According to MACE-MPA-0 (machine-learned potential), NbRu3 (#194) has a unit cell volume of 119.9 Å³ and a number of formula units Z of 2.

At the HSE06 hybrid DFT level, Ca5Ir3S9O3 (#189) (remark: doubtful) shows a unit cell volume (20 atoms) of 404.7 Å³.